Calculated properties

With r2SCAN+U, we obtain for Na2ScMoO4 in P2/m a max. atomic-sphere spin moment m_s of 1.75 μB. Calculations on RbCu2TaTe4 in Ama2, No. 40 with r2SCAN + spin-orbit coupling (remark: The undoped crystal's own electrons and holes change the coefficient by 10 μV/K or more up to 10¹⁸ per cm³ at 900 K, and the second set's often at heavier doping and lower temperature too. Those values hang on the gap, and on giving electrons and holes the same relaxation time. r2SCAN usually makes a gap too narrow. HSE06 gives these bands a gap of 1.70 eV) yield a 900 K intrinsic carrier concentration of 1.3e+17 per cm³. Calculations on a (100)-oriented BiMnGaO5 surface in Pbam, No. 55 (BiO2-terminated, with GaO2 beneath, from the bulk band edges) with r2SCAN+U yield a surface ionization energy of 5.77 eV. With r2SCAN+rVV10, we obtain for YbBiCl6 in C2, No. 5 a G of 5.8 GPa, an E of 15.0 GPa, a Poisson's ratio σ of 0.30, a ρ of 4.14 g/cm³, a bulk modulus under hydrostatic loading of 11.3 GPa and an elastic anisotropy (universal index) of 0.68. Calculations on LiIn(IO3)4 in P-1, No. 2 with r2SCAN+rVV10 yield a density-of-states mass m_d* for holes of 5.3 m_e, a N_v at room temperature of 3.1e+20 per cm³ and an energy spacing of the two uppermost valence bands of 0.14 eV. With r2SCAN+SOC, we obtain for HfNbSi2CGe3 in Cm a DOS within ~0.2 eV of E_F of 0.319 states/eV per atom. With r2SCAN meta-GGA, we obtain for the C 1s core level of Ti3GeC2 in P63/mmc (reference: graphite, in space group 194) a BE relative to E_F of 281.89 eV, a core-level shift (CLS) of -2.51 eV, an initial-state shift of -1.26 eV and a final-state contribution to the core-level shift of -1.25 eV. Calculations on TaSnSi6C4Ge4 in Amm2, No. 38 with r2SCAN meta-GGA yield an E_form of 0.33 eV atom⁻¹. With r2SCAN meta-GGA, we obtain for a (001)-oriented TiNi2Cu surface in Pmmn, No. 59 (terminated by 2 Ni, with Cu beneath) a surface energy γ of 2.13 J/m2. With r2SCAN meta-GGA, we obtain for MgCu4Ge2 in R-3m, No. 166 a G of 24.2 GPa, an E of 66.6 GPa, a Poisson's ratio σ of 0.38, a ρ of 6.86 g/cm³, a bulk modulus under hydrostatic loading of 84.9 GPa and an elastic anisotropy (universal index) of 4.8. With r2SCAN+rVV10, we obtain for RbAuBr3 in C2/m, No. 12 a formation energy relative to the convex hull of 0.0 meV per atom, a cohesive energy (E_coh) of 2.78 eV atom⁻¹, a ρ of 5.35 g/cm³ and a ΔH_f (incl. SOC) of -0.955 eV atom⁻¹. Calculations on amorphous Zr29.3Ba6O64.7 with r2SCAN+rVV10 (remark: a learned potential made the glass) yield a mass density of 5.35 g/cm³.